Computed values

Compound & Space group & System & Method & Remark & Result & expt. \\
\hline
CMn2 & Pnnm, #58 & spins 90° spiral & DFT-PBEsol & - & lattice constant a 4.330 Å; lattice constant b 4.500 Å; lattice constant c 2.762 Å; density 7.522 g/cm³; mean distance to the nearest neighbour 1.895 Å & - \\
filled skutterudite CeP12Ru4 & - & - & SCAN & - & lattice constant a 8.032 Å & a = 8.038 Å (filled skutterudite) \\
IrNiO4 & P2/c, #13 & - & DFT-r2SCAN & doubtful & lattice constant a 4.371 Å; lattice constant b 5.485 Å; lattice constant c 4.980 Å; density 8.762 g/cm³; mean distance to the nearest neighbour 1.917 Å; β of the conventional cell 91.20 ° & - \\
SbY2 & I4/mmm, #139 & - & DFT-r2SCAN & - & lattice constant a 4.446 Å; lattice constant c 17.03 Å; density 5.912 g/cm³; mean distance to the nearest neighbour 3.131 Å; shortest distance between two atoms 3.124 Å & - \\
alpha-CoI2 & P-3m1, #164 & - & HSE06+D3 & D3 may have made this false & lattice constant a 3.989 Å; lattice constant c 6.443 Å & a = 3.96, c = 6.65 Å (CdI2 type) \\
MnPt2Ti & I4/mmm, #139 & - & DFT-r2SCAN & - & lattice constant a 3.986 Å; lattice constant c 7.529 Å; density 13.69 g/cm³; mean distance to the nearest neighbour 2.741 Å & - \\
Mo4Co3Ir & Pmm2 & - & DFT-r2SCAN & - & lattice constant a 4.301 Å; lattice constant b 5.310 Å; lattice constant c 4.656 Å; density 11.76 g/cm³; mean distance to the nearest neighbour 2.609 Å; shortest distance from Mo to its first shell of neighbours 2.591 Å & - \\
ordered LuTa0.5Nb0.5O4 & P2, #3 & Sc_Lu (site 2 of 2), 1 in 4 & DFT-r2SCAN & - & lattice constant a 4.974 Å; lattice constant b 5.649 Å; lattice constant c 5.180 Å; mean distance from the doped site to its 8 nearest neighbours 2.368 Å; change in volume per atom 2.415 % & - \\
Be12Ti & I4/mmm, #139 & - & PBE+D3 & - & lattice constant a 7.182 Å; lattice constant c 4.070 Å & a = 7.35 Å (Mn12Th type) \\
Hg2Pb3S4Te & R3m, #160 & - & DFT-r2SCAN & - & lattice constant a 4.189 Å; lattice constant c 50.87 Å; density 8.238 g/cm³; mean distance to the nearest neighbour 2.911 Å; shortest distance from Hg to its first shell of neighbours 2.813 Å; longest distance from Hg to its first shell of neighbours 2.998 Å & - \\
TiBrI2 & Amm2 & Hf substituting for Ti, 1 in 8 & r2SCAN+D3(BJ) & - & lattice constant a 6.289 Å; lattice constant b 12.09 Å; lattice constant c 7.142 Å; mean distance from the doped site to its 7 nearest neighbours 2.797 Å; change in volume per atom 1.085 % & - \\
AcAg2BS4 & I222, #23 & - & DFT-r2SCAN & - & lattice constant a 6.584 Å; lattice constant b 6.594 Å; lattice constant c 7.432 Å; density 5.989 g/cm³; mean distance to the nearest neighbour 2.232 Å; mean distance from S to its nearest neighbour 1.937 Å & - \\
ordered ZnS0.75Te0.25 & R3m, #160 & at 4 GPa & DFT-HSE06 & - & lattice constant a 3.895 Å; lattice constant c 38.28 Å; density 4.807 g/cm³; mean distance to the nearest neighbour 2.342 Å; shortest distance from S to its first shell of neighbours 2.291 Å; longest distance from S to its first shell of neighbours 2.355 Å & - \\
SrAg2S2 & I41/amd & -1% uniaxial strain along [110] & DFT-HSE06 & - & lattice constant a 6.141 Å; lattice constant c 12.83 Å; density 5.045 g/cm³; mean distance to the nearest neighbour 2.507 Å; shortest distance from S to its first shell of neighbours 2.388 Å; longest distance from S to its first shell of neighbours 2.388 Å & - \\
Co2CrNi9 & P4/mmm, #123 & - & DFT-PBEsol & - & lattice constant a 3.467 Å; lattice constant c 10.45 Å; density 9.225 g/cm³; mean distance to the nearest neighbour 2.448 Å & - \\
AsGa3N2 & P6_3mc, #186 & Mg_Ga (next to 4 N), 1 in 24 & DFT-r2SCAN & - & lattice constant a 3.430 Å; lattice constant c 17.27 Å; mean distance from the doped site to its 4 nearest neighbours 2.119 Å; change in volume per atom -0.233 % & - \\